We ran r2SCAN+rVV10 on Pnna SnWO4(010) on F-43m GaP(110) and found that its work of separation is 0.411 J/m², its shortest distance across is 2.92 Å and its interface dipole is -0.620 eV.